Q: What does HSEsol+SOC give for W2Ru5Ir [Amm2]?
A: The near-Fermi-level density of states (DOS, window half-width ≈ 0.2 eV) is 0.595 states/eV per atom.